compound; space group; system; functional; remark; result
Cu₂InBSe₄; I4̄, tetragonal; interstitial lithium (Liᵢ); a hydrogen-like model (on r²SCAN's band mass); a hydrogen-like estimate; "depth of the defect donor level from the conduction band edge (HSE06 hybrid functional) 0.01 eV; HSE06 trap depth of the deepest defect level, relative to the nearest band edge 0.01 eV"
rocksalt calcium oxide; -; zirconium substituting for calcium (ZrCa); the study of a defect in HSE06 (with r²SCAN's lattice and size correction); -; "depth of the defect donor level from the conduction band edge (HSE06 hybrid functional) 0.39 eV; acceptor transition level of the defect above the valence band maximum (HSE06) 5.09 eV; HSE06 trap depth of the deepest defect level, relative to the nearest band edge 0.60 eV"
β-silicon nitride; -; selenium substituting for silicon (SeSi); the study of a defect in HSE06 (with r²SCAN's lattice and size correction); -; "depth of the defect donor level from the conduction band edge (HSE06 hybrid functional) 4.28 eV; acceptor transition level of the defect above the valence band maximum (HSE06) 3.10 eV; HSE06 trap depth of the deepest defect level, relative to the nearest band edge 2.67 eV"
Ag₃TaTe₄; P4̄3m, cubic; interstitial hydrogen (Hᵢ); the study of a defect in HSE06 (with r²SCAN+rVV10's lattice and size correction); -; "depth of the defect donor level from the conduction band edge (HSE06 hybrid functional) 1.38 eV; acceptor transition level of the defect above the valence band maximum (HSE06) 0.68 eV; HSE06 trap depth of the deepest defect level, relative to the nearest band edge 0.68 eV; E_f(H_i⁺, E_F = E_VBM) from HSE06 referenced to H₂(g) 1.58 eV"